crystal	symmetry	method	result
SnSi5	P3m1, trigonal	MACE-MPA-0 (machine-learned potential)	unit cell volume (Z = 1) 136.9 Å³
Mg2Zn2SeTe3	P-4m2, tetragonal	r2SCAN+SOC	unit cell volume 235.7 Å³; number of formula units Z 1; volume per atom 29.46 Å³